DFT results

1. rhombohedral GeTe: r2SCAN+rVV10 unit cell volume (hexagonal axes, 6 atoms) 163.3 Å³
2. cubic MnRhIrSi in #216: r2SCAN unit-cell volume (16 atoms) 212.5 Å³, volume per atom 13.28 Å³